Calculated properties

Sr6Te3Se2S (C2/m); r²SCAN+rVV10; formation enthalpy -2.20 eV atom⁻¹
Ba5Nb2O9(O2) (C2/c); r²SCAN shifted to the HSE06 gap; static index of refraction (electronic only) 1.99; electronic part of the relative permittivity (ε_el) 3.97; index of refraction at 589 nm 2.03; Δn(λ → ∞) 0.017; birefringence value (Δn) at λ = 589 nm 0.018; Abbe number (ν_d) 35
LaMg2Ag2In2 (R-3m); r²SCAN; mean Bader atomic volume of lanthanum 26.2 Å3; mean Bader atomic volume of magnesium 7.4 Å3; mean Bader atomic volume of silver 28.7 Å3; mean Bader atomic volume of indium 33.1 Å3
hexagonal Ru(10-10) on top of half-Heusler TaRuSb(110); r²SCAN+rVV10 (remark: this method failed a lab check: work of separation); ideal work of separation (W_sep) 4.18 J m⁻²
BaSrPd4In2 (P-6m2); r²SCAN; 11 component of the elastic stiffness tensor in Voigt notation 113 GPa; 12 component of the elastic stiffness tensor in Voigt notation 56.8 GPa; 13 component of the elastic stiffness tensor in Voigt notation 22.7 GPa; 33 component of the elastic stiffness tensor in Voigt notation 61.0 GPa; 44 component of the elastic stiffness tensor in Voigt notation 14.0 GPa
Sc2TiIn3 (Cmmm); r²SCAN; μ_0M 0.066 T; spin polarization at E_F -16 %
Mg2ZnN2 (I4/mmm), (110) surface, 13.3 Å film; PBEsol; calculated band gap 0.81 eV
La2Rh4ZnSb3 (P-4m2); r²SCAN; Fermi-level DOS including spin-orbit effects 0.52 per eV per atom